Calculated properties

Task: estimate the DFT (r2SCAN) result for marcasite iron disulfide [No. 58].
Answer: formation energy per atom -0.52 eV atom⁻¹
As measured, FeS2 (Pnnm) has a formation enthalpy of -169.4 kJ/mol (marcasite, 298 K).

Q: What does r²SCAN+SOC give for the francium silver sulfide FrAg3S2 [No. 164]?
A: The average volume per atom is 32.4 Å³ per atom.

Task: estimate the SevenNet-0 (machine-learned potential) result for KTlCl2 [R-3m].
Answer: second-order elastic constant C44 9.54 GPa, ν_VRH 0.324, polycrystalline longitudinal elastic wave velocity vl 2.615 km/s, polycrystalline transverse sound velocity 1.335 km/s and elastic Debye temperature θD 138.0 K

Task: estimate the DFT (r2SCAN) result for a complex of an oxygen-on-phosphorus substitution and a phosphorus antisite on the indium site in zinc-blende indium phosphide.
Answer: metastable transition level ε(+2/+3) measured from the VBM 0.45 eV

Q: What does r²SCAN+rVV10 give for I41/amd ZrSiO4(100) on P63/mmc MoSe2(0001)?
A: The separation work is 0.38 J m⁻², the shortest interatomic distance across the interface is 3.02 Å and the interface dipole is 0.20 eV.

Task: estimate the DD-r²SCANH with spin-orbit coupling result for CdCu2S3SeSi [No. 8].
Answer: difference between the lowest direct and fundamental band gaps (E_dir − Eg) in DD-r2SCANH 0.00 eV

Q: What does DFT (r2SCAN) give for Hf2TaCo2 intermetallic [No. 71]?
A: The Hf-5d N(EF) per eV per Hf atom is 0.84, the Ta-5d N(EF) per eV per Ta atom is 0.67 and the Co-3d N(EF) per eV per Co atom is 0.59.

Q: What does PET-MAD-S 1.6+D3(BJ) (machine-learned potential) give for SrAuBiSe3 [P21/m]?
A: The average volume per atom is 26.0 Å³ per atom.